1. BaPt3 [R-3m]: DFT-r2SCAN cell volume V (hexagonal axes) 295.4 Å³, number of formula units Z 3
2. Ir5Rh [Pmm2, no. 25]: MACE-MPA-0 (machine-learned potential) cell volume V (12 atoms) 172.4 Å³, volume per atom 14.37 Å³
3. GeSb2SeTe3 [Imm2, no. 44]: DFT-PBEsol cell volume V 420.4 Å³, number of formula units Z 2
4. Hf4AgGa [I422, no. 97]: DFT-PBEsol cell volume V 234.6 Å³, number of formula units Z 2